Computed values

Within DFT (LDA), Cs2PbZnBr6 (Pmm2) is found to have a unit cell volume of 336.4 Å³, a number of formula units Z of 1 and a volume per atom of 33.64 Å³. Within DFT-r2SCAN, W4TaN6 (P63/mcm, hexagonal) is found to have a unit cell volume of 235.2 Å³ and a number of atoms in the cell of 22. Within DFT-PBEsol, PdScAs (F-43m, cubic) is found to have a unit cell volume of 222.1 Å³ and a number of formula units Z of 4. SnNbTiC (P63mc, hexagonal) was studied in PET-MAD-S 1.6 (machine-learned potential), where its unit cell volume (Z = 2) equals 123.1 Å³. InCo2Y2 (C2/c, monoclinic) was studied in DFT-r2SCAN, where its unit cell volume equals 407.2 Å³ and its number of formula units Z equals 4. Zr3Bi (P4/mmm) was studied in DFT-r2SCAN, where its unit cell volume equals 92.04 Å³, its number of formula units Z equals 1 and its volume per atom equals 23.01 Å³. HgMnK2Cl6 (P-1, triclinic) was studied in DFT-r2SCAN (remark: not the ground state), where its unit cell volume equals 262.8 Å³ and its number of atoms in the cell equals 10. Within DFT-PBEsol, Mo2WTaN4 (P3m1, trigonal) is found to have a unit cell volume of 80.32 Å³, a number of atoms in the cell of 8 and a volume per atom of 10.04 Å³.